Calculated properties

FeB-type hafnium monosilicide was studied in r²SCAN+rVV10, where its cell volume V (Z = 4) equals 134.5 Å³.
intermetallic LaRh2 in I4_1/amd, tetragonal was studied in r²SCAN, where its cell volume V equals 265.1 Å³ and its number of formula units Z equals 4.
Ta5C2PS2 in P3m1 was studied in r²SCAN+rVV10, where its cell volume V (10 atoms) equals 151.7 Å³ and its volume per atom equals 15.17 Å³.
Within r²SCAN+rVV10, SnSiC2 in Pmm2, orthorhombic is found to have a cell volume V (4 atoms) of 60.59 Å³ and a volume per atom of 15.15 Å³.